- Ti₂NiRh₂CuAl₂ in P4̄m2: r2SCAN net spin moment 0.00 μ_B/atom
- Ba₂Mo₂F₁₁ in P3₂: r2SCAN+U net spin moment 0.33 μ_B/atom
- KCr₂O₄ in P2₁/m: r2SCAN+U (remark: the magnetic order is undecided) net spin moment 0.71 μ_B/atom
- manganese hexafluorotitanate (MnTiF₆) in P1̄, under biaxial strain of -2% in the (010) plane: r2SCAN net spin moment 0.00 μ_B/atom
- ScMgIn in P6̄2m: r2SCAN+rVV10 net spin moment 0.00 μ_B/atom
- Mg6Cu2Zn in Immm: r2SCAN net spin moment 0.00 μ_B/atom
- CoPt5Ni4 in P4/mmm: AM05 net spin moment 0.64 μ_B/atom
- orthorhombic perovskite calcium zirconate: HSE06 net spin moment 0.00 μ_B/atom
- Co₃Cu₇ in C2/m: PBEsol net spin moment 0.43 μ_B/atom
- NiCoCr₄S₈ in F4̄3m: r2SCAN net spin moment 0.50 μ_B/atom
- MnNiGa₂ in P4/mmm: r2SCAN net spin moment 0.00 μ_B/atom
- In₃C in P3̄m1: r2SCAN net spin moment 0.00 μ_B/atom
- BaMoSe₃ in P6₃/mmc, 4 GPa: r2SCAN net spin moment 0.28 μ_B/atom
- TiTaNi₆ in P6̄m2: r2SCAN net spin moment 0.00 μ_B/atom
- Sc12Fe6Sn in Im-3: r2SCAN net spin moment 0.41 μ_B/atom
- Na₂V₃Br₈ in R3̄m: r2SCAN+U+rVV10 net spin moment 0.00 μ_B/atom
- FePd₆Zn₂ in P4₂/mnm: r2SCAN net spin moment 0.47 μ_B/atom
- KCoVSe₃ in P2₁/m: r2SCAN net spin moment 0.00 μ_B/atom
- KTi3O6 in P21/m: LDA net spin moment 0.04 μ_B/atom
- CaAg₂GeSe₄ in I222: r2SCAN+rVV10 net spin moment 0.00 μ_B/atom
- RbLiNbF₆ in P3̄1c: r2SCAN net spin moment 0.11 μ_B/atom
- Sr₃OsN₃ in P6₃/m: r2SCAN net spin moment 0.00 μ_B/atom
- K₂NiAs₂ in Cmcm: r2SCAN net spin moment 0.00 μ_B/atom
- VAlO₃ in P6₃/mmc, up-up-down-down spin configuration: mBEEF net spin moment 0.00 μ_B/atom